| crystal | symmetry | case | functional | remark | result |
|---|---|---|---|---|---|
| Be2TeS | I-42d, #122 | P substitutional on S | HSE06 | further charges may be stable | transition level above valence band (0/-1) 0.65 eV; transition level below conduction band (0/-1) 2.34 eV |
| ZnMgO2 | I-42d, #122 | p-type transport | HSE06 + spin-orbit coupling | - | Seebeck coefficient at 300 K (doping 1e+18 per cm³) 716 μV/K; Seebeck coefficient at 300 K (doping 1e+19 per cm³) 518 μV/K; Seebeck coefficient at 300 K (doping 1e+20 per cm³) 327 μV/K; Seebeck coefficient at 300 K (doping 1e+21 per cm³) 160 μV/K |
| PdMnCuO4 | Imma, #74 | - | r2SCAN+U | - | bulk modulus 164 GPa |
| Sr2P2S6 | P21/c | Se on S's site, site 4e at 0.28 0.69 0.96, in the growth that favours it most | r2SCAN with HSE06 band edges | further charges may be stable | formation energy with Fermi level at valence band top (charge +2) -0.42 eV; formation energy with Fermi level at valence band top (charge +1) -0.35 eV; formation energy with Fermi level at valence band top (charge 0) 0.02 eV |
| RbNiScF6 | Imma | - | r2SCAN+U | - | electron mass (along c) 2.6 m_e; electron mass (along b) 3.5 m_e; electron mass (along a) 5.3 m_e |
| β-calcium nitride | - | Co substitutional on Ca | r2SCAN with HSE06 band edges | - | transition level above valence band (+3/+2) 0.40 eV; transition level below conduction band (+3/+2) 1.31 eV; transition level above valence band (+2/+1) 0.63 eV; transition level below conduction band (+2/+1) 1.09 eV; transition level above valence band (+1/0) 1.05 eV; transition level below conduction band (+1/0) 0.66 eV |
| AlInZn3O6 | R3m, #160 | p-type transport | HSE06 + spin-orbit coupling | - | highest power factor over relaxation time (300 K) 7.7 ×10¹⁰ W/(m K² s); highest power factor over relaxation time (600 K) 14 ×10¹⁰ W/(m K² s); highest power factor over relaxation time (900 K) 23 ×10¹⁰ W/(m K² s) |
| Cs2InPuCl6 | P21/c | - | r2SCAN+U | - | volume 36.7 Å³/atom |
| PbS3 | P21/m, #11 | - | G0W0 from r2SCAN | - | calculated band gap by G0W0 0.83 eV |
| HfGe2O6 | C2/c, #15 | - | r2SCAN (on a learned potential's structures, which DFT didn't relax again where its forces were small, with any size correction from that potential's own relaxations) | here with no correction for the supercell's size | migration barrier for interstitial Cu along the easiest path 0.44 eV |
| AlSbO3 | R-3, #148 | 600 K | r2SCAN+rVV10 | - | frequency below which heat is carried in 100 nm grains (50%) 80 cm-1; frequency below which heat is carried in 100 nm grains (90%) 329 cm-1 |
| Al3WZr2 | R-3m, #166 | - | r2SCAN | - | field gradient Vzz (Zr) 6.11 ×10²¹ V/m²; field gradient's asymmetry (Zr) 0.00; quadrupole coupling size (Zr) 26.0 MHz; highest NQR line (Zr) 7.81 MHz; field gradient Vzz (W) 15.8 ×10²¹ V/m²; field gradient's asymmetry (W) 0.00 |
| NbCrCa2O6 | I4/m, #87 | - | r2SCAN+U | - | hole mass (in the ab plane) 3.3 m_e |
| SrZnSb | C2/m | - | PBEsol | - | volume 28.5 Å³/atom |
| Fe4O5 | Cmcm, #63 | double counting: fixed, bands: pbesol, kelvin: 600 | PBEsol+DMFT at 600 K with a fixed double counting, paramagnetic | - | paramagnet's gap by DMFT 0.0 eV; paramagnet's largest lasting local moment along one axis by DMFT 4.05 μB; largest instantaneous local moment along one axis by DMFT 4.11 μB |
| MgY2Se4 | Fd-3m, #227 | - | r2SCAN+rVV10 | - | field gradient Vzz (Y) 0.84 ×10²¹ V/m²; field gradient's asymmetry (Y) 0.00; field gradient Vzz (Mg) 0.00 ×10²¹ V/m²; field gradient Vzz (Se) 6.76 ×10²¹ V/m²; field gradient's asymmetry (Se) 0.00 |
| Cu3YLa2O6 | C2/m, #12 | -1.5% equibiaxial strain in (001) | PBEsol | - | lattice constant a 15.35 Å; lattice constant b 3.655 Å; lattice constant c 7.189 Å; density 5.442 g/cm³; mean distance to the nearest neighbour 1.934 Å; shortest distance from O to its first shell of neighbours 1.795 Å |
| In2GaAlP4 | Pm | -3% uniaxial strain along [010] | LDA | - | volume 22.0 Å³/atom |
| RuNO2F6 | Cmmm | at 6 GPa | HSE06+D3(BJ) | - | lowest optical phonon at the zone centre (negative if imaginary) -38.80 cm⁻¹ |
| BaLaZn4 | P6/mmm | - | r2SCAN | - | reflectance (450 nm) 51 %; reflectance (550 nm) 57 %; reflectance (633 nm) 62 %; reflectance (650 nm) 61 % |
| Ni2CoPtB4 | Pm, #6 | - | PBEsol | - | formation energy -0.24 eV/atom |
| AlGa3Sb4 | Amm2, #38 | - | PBEsol | - | volume 28.7 Å³/atom |
| Nb2Ba2O7 | Cmc21, #36 | 600 K | r2SCAN | - | median speed (heat carriers along the best direction) 2.3 km/s; median lifetime (heat carriers along the best direction) 0.56 ps |
| rubidium tetrafluoroberyllate (Rb2BeF4) | Pnma, #62 | n-type conduction | r2SCAN + spin-orbit coupling | - | Seebeck coefficient at 300 K (doping 1e+18 per cm³) -406 μV/K; Seebeck coefficient at 300 K (doping 1e+19 per cm³) -215 μV/K; Seebeck coefficient at 300 K (doping 1e+20 per cm³) -69 μV/K |